DFT results

| crystal | space group | functional | remark | result |
|---|---|---|---|---|
| orthorhombic Er₂Ru₂Pb | Cmmm | PBEsol | - | unit-cell volume (10 atoms) 218.6 Å³; volume per atom 21.86 Å³ |
| Na2Sr(O2)2 | I-42d | r2SCAN | - | unit-cell volume (28 atoms) 410.8 Å³; volume per atom 14.67 Å³ |
| HfTiC2 | R-3m | r2SCAN | - | unit-cell volume (hexagonal axes, 12 atoms) 136.1 Å³; volume per atom 11.34 Å³ |
| trigonal CoPdNi | P3m1 | PBEsol | - | unit-cell volume 36.08 Å³; number of atoms in the cell 3; volume per atom 12.03 Å³ |
| NbAl6 | C2/m | HSE06 | - | unit-cell volume (14 atoms) 231.6 Å³ |
| VAl | P21/m | rev-vdW-DF2 | - | unit-cell volume (4 atoms) 56.45 Å³; volume per atom 14.11 Å³ |
| hexagonal pentavanadium trisilicide | P6₃/mcm | PBE | - | unit-cell volume (Z = 2) 211.9 Å³ |
| L12 TiPd₃ | Pm-3m | MACE-MPA-0 (machine-learned potential) | - | unit-cell volume (4 atoms) 60.51 Å³ |
| defect chalcopyrite HgAl₂S₄ | - | r2SCAN | - | unit-cell volume 317.9 Å³; number of formula units Z 2; volume per atom 22.71 Å³ |
| rhombohedral Lu₃IrO | R-3c | PBEsol | - | unit-cell volume (hexagonal axes, 30 atoms) 546.2 Å³ |
| monoclinic Ti₂Sn₃Se₁₀ | C2/m | rVV10 | - | unit-cell volume (30 atoms) 762.8 Å³; volume per atom 25.43 Å³ |
| tetragonal MoRh₂Ga | I4/mmm | PET-OMat-S (machine-learned potential) | - | unit-cell volume 116.3 Å³; number of formula units Z 2 |
| monoclinic Zr₆B₃N₂ | C2/m | PET-OMat-S (machine-learned potential) | - | unit-cell volume (Z = 2) 326.0 Å³; volume per atom 14.82 Å³ |
| Sr6La3Ga2GeV6O27 | P-31m | r2SCAN | - | unit-cell volume (45 atoms) 516.6 Å³ |
| cubic LiRuGa₂ | Fm-3m | PBEsol | - | unit-cell volume (Z = 4) 215.6 Å³ |
| cubic perovskite sodium tantalate | - | PBE | - | unit-cell volume (Z = 1) 62.90 Å³ |
| La3Pd4 | R-3 | PBEsol | - | unit-cell volume (hexagonal axes, 42 atoms) 945.4 Å³ |
| monoclinic Hf₄Ga₂S | C2/m | r2SCAN | doubtful | unit-cell volume 259.9 Å³; number of atoms in the cell 14; volume per atom 18.56 Å³ |
| CsCl-type sodium bromide | Pm-3m | MACE-MPA-0 (machine-learned potential) | - | unit-cell volume 51.60 Å³; number of atoms in the cell 2 |
| hexagonal lithium cobalt oxide | P6₃mc | PET-OMAD-S (machine-learned potential) | - | unit-cell volume (Z = 2) 63.85 Å³; volume per atom 7.981 Å³ |
| tetragonal NaH₂N | P4₂/ncm | PBE+D3(BJ) | - | unit-cell volume (Z = 4) 147.3 Å³; volume per atom 9.209 Å³ |
| monoclinic YHfP₂ | C2/m | BEEF-vdW | - | unit-cell volume (8 atoms) 160.1 Å³; volume per atom 20.01 Å³ |
| ScNi2In | Fm-3m | r2SCAN | - | unit-cell volume 240.8 Å³; number of formula units Z 4; volume per atom 15.05 Å³ |
| antiperovskite Ca₃SnO | - | PBEsol | - | unit-cell volume 109.4 Å³; number of formula units Z 1 |
| orthorhombic sodium zinc antimonide | Pnma | HSE06+D3 | - | unit-cell volume 263.4 Å³; number of formula units Z 4 |
| tetragonal neodymium oxytelluride | I4/mmm | r2SCAN | - | unit-cell volume 213.6 Å³; number of atoms in the cell 10 |
| Na2CaPbCl6 | R3 | r2SCAN | - | unit-cell volume (hexagonal axes, 30 atoms) 823.5 Å³ |
| tetragonal La₂MgNi | P4/mmm | r2SCAN | - | unit-cell volume 107.4 Å³; number of atoms in the cell 4 |
| orthorhombic Hf₂NbTi₂C₅ | Imm2 | PBEsol | - | unit-cell volume 221.5 Å³; number of atoms in the cell 20; volume per atom 11.08 Å³ |
| orthorhombic SrMn₂F₆ | Pnma | r²SCAN+U | - | unit-cell volume (Z = 4) 517.3 Å³; volume per atom 14.37 Å³ |
| hexagonal cobalt(II) selenide | P6₃/mmc | PET-OMat-S (machine-learned potential) | - | unit-cell volume (Z = 2) 58.99 Å³; volume per atom 14.75 Å³ |
| tetragonal NaCu₂CaYS₄ | P-42m | r2SCAN | - | unit-cell volume 212.4 Å³; number of atoms in the cell 9 |